Calculated properties

crystal; symmetry; functional; result
calcite-type AlBO3; R-3c; r²SCAN, harmonic; "upper-to-lower edge frequency ratio of the lowest phonon band gap (r2SCAN, 1 if no gap) 1.03; zero-point energy (r2SCAN) 114.5 meV/atom; vibrational contribution to the entropy at 298 K using the r²SCAN functional 45.5 J/(mol K)"
V3Mn4Si; R-3m; PBEsol+DMFT; linear specific heat coefficient γ 28.272 mJ/(mol K²)